Computed values

According to r2SCAN+U, SnVO4 (space group Cmmm) has an RMS atomic displacement (Sn, a axis, 298 K) of 0.062 Å, an rms displacement of Sn along the b axis at 298 K of 0.053 Å, a √⟨u_c²⟩ of Sn at 298 K of 0.047 Å, an RMS atomic displacement (V, a axis, 298 K) of 0.058 Å, an rms displacement of V along the b axis at 298 K of 0.060 Å and a √⟨u_c²⟩ of V at 298 K of 0.066 Å.
At the r²SCAN level, SrSnB2S6 (space group R-3) shows a √⟨u_c²⟩ of S at 298 K of 0.171 Å and a √⟨u_⊥c²⟩ of S at 298 K of 0.119 Å.